r2SCAN+rVV10 predicts that TlDyS<sub>2</sub> (R-3m, no. 166) has a conduction-band effective mass parallel to the ab plane of 1.2 m_e and an electron effective mass along c of 0.73 m_e.
r²SCAN predicts that BiCuNiSe<sub>3</sub> (P2<sub>1</sub>2<sub>1</sub>2<sub>1</sub>, no. 19) has a b-axis electron effective mass of 0.39 m_e, an electron effective mass along the a axis of 0.41 m_e and an electron effective mass along c of 0.65 m_e.
r²SCAN gives Hf<sub>2</sub>ON<sub>2</sub> (P1, no. 1) an effective mass of electrons at an angle of 12° to [101] of 0.61 m_e, an effective mass of electrons at an angle of 12° to [011] of 0.68 m_e and an effective mass of electrons at an angle of 6° to [110] of 0.93 m_e.
r2SCAN+rVV10 predicts that C<sub>2</sub>H<sub>8</sub>N<sub>10</sub> (P2<sub>1</sub>/c, no. 14) has a b-axis electron effective mass of 3.5 m_e, an electron effective mass along a direction 3° from [100] of 3.7 m_e and an effective mass of electrons at an angle of 3° to the normal of the ab plane of 16 m_e.
r2SCAN+U gives PbCd<sub>2</sub>Ni<sub>6</sub>Te<sub>3</sub>O<sub>18</sub> (P6<sub>3</sub>/m, no. 176) a conduction-band effective mass parallel to the ab plane of 0.87 m_e and an electron effective mass along c of 0.44 m_e.
r²SCAN predicts that CaZr(AsO<sub>4</sub>)<sub>2</sub> (I-4m2, no. 119) has a conduction-band effective mass parallel to the ab plane of 0.52 m_e and an electron effective mass along c of 0.84 m_e.
r2SCAN+rVV10 gives Cs4Y3UTe8 (R-3m) a conduction-band effective mass parallel to the ab plane of 0.43 m_e and an electron effective mass along c of 0.62 m_e.
r²SCAN gives SrCu2GeS4 (Pmn21) an electron effective mass along c of 0.23 m_e, an electron effective mass along the a axis of 0.25 m_e and a b-axis electron effective mass of 0.27 m_e.
r2SCAN+rVV10 gives C<sub>9</sub>H<sub>10</sub>N<sub>4</sub>S<sub>2</sub> (P-1, no. 2) an effective mass of electrons at an angle of 5° to [10−1] of 1.9 m_e, a m<sub>e</sub>* at 12° from the (010) plane normal of 5.2 m_e and an effective mass of electrons at an angle of 23° to [101] of 6.5 m_e.
r2SCAN+rVV10 gives NaSbTeSe (R3m, no. 160) a conduction-band effective mass parallel to the ab plane of 0.14 m_e and an electron effective mass along c of 1.1 m_e.
r²SCAN predicts that Al4SiC4 (P63mc) has a conduction-band effective mass parallel to the ab plane of 0.30 m_e and an electron effective mass along c of 0.50 m_e.
r2SCAN+rVV10 predicts that K<sub>4</sub>H<sub>2</sub>S (I4<sub>1</sub>/amd, no. 141) has a conduction-band effective mass parallel to the ab plane of 1.4 m_e and an electron effective mass along c of 8.9 m_e.